DFT results

Compound; Symmetry; Theory; Remark; Result
hexagonal SrRu6BAs3; P-6m2; GGA-PBE; -; "unit cell volume 165.9 Å³; number of atoms in the cell 11; volume per atom 15.08 Å³"
monoclinic MoSbAs; C2/m; r²SCAN; -; "unit cell volume 235.9 Å³; number of atoms in the cell 12"
CoRh2Pt2; I4/mmm; r²SCAN; -; "unit cell volume 139.1 Å³; number of formula units Z 2"
monoclinic In8AsP3Sb4; C2; PET-OMAD-S (machine-learned potential); -; "unit cell volume 958.4 Å³; number of formula units Z 2"
tetragonal LuMn2Sn2; I4/mmm; HSE; not the ground state; "unit cell volume 230.4 Å³; number of atoms in the cell 10; volume per atom 23.04 Å³"
delafossite LuAgO2; R-3m; HSE; -; "unit cell volume (hexagonal axes) 189.8 Å³; number of atoms in the cell 12; volume per atom 15.82 Å³"
rhombohedral Mg5Pb; R32; PW91; -; "unit cell volume (hexagonal axes) 434.1 Å³; number of formula units Z 3; volume per atom 24.12 Å³"
tetragonal Ti4AgGa7Al4; P4/mmm; r²SCAN; -; unit cell volume (16 atoms) 246.6 Å³
monoclinic Li3Ba2TaN4; C2/c; HSE; -; "unit cell volume 611.7 Å³; number of atoms in the cell 40"
PbSnF4; Amm2; GGA-PBEsol; -; "unit cell volume 206.1 Å³; number of atoms in the cell 12"
MgAl3B8; Pmmm; GGA-PBE; -; unit cell volume (12 atoms) 104.5 Å³
orthorhombic AgGaSeS; I212121; PBEsol+D3; -; unit cell volume (Z = 4) 352.9 Å³